First-principles data

ordered Ga₀.₂₅Al₀.₇₅N in Pm | r2SCAN | unit cell volume: 85.18 Å³ | number of atoms in the cell: 8 | volume per atom: 10.65 Å³
Cr₆CN₃ in P1 | r2SCAN | volume of the unit cell: 97.70 Å³ | number of formula units Z: 1 | volume per atom: 9.770 Å³
NaAgTaNbO6 in R3 | PBEsol | cell volume V (hexagonal axes): 390.2 Å³ | number of formula units Z: 3 | volume per atom: 13.01 Å³
Li₂MgPbSe₃S in P1 | PBEsol | volume of the conventional unit cell (8 atoms): 200.6 Å³
LaZnGa in P4/nmm | PET-OMAD-S (machine-learned potential) | unit-cell volume: 132.3 Å³ | number of formula units Z: 2 | volume per atom: 22.04 Å³
NaZrIrSn in F4̄3m | r2SCAN | unit cell volume: 288.6 Å³ | number of atoms in the cell: 16
TiTaCN in P4/mmm | PET-OMAD-S (machine-learned potential) | conventional cell volume: 40.73 Å³ | number of atoms in the cell: 4
Ga4Al3N4P3 in Cm | MACE-MPA-0 (machine-learned potential) | unit cell volume (Z = 2): 411.5 Å³ | volume per atom: 14.70 Å³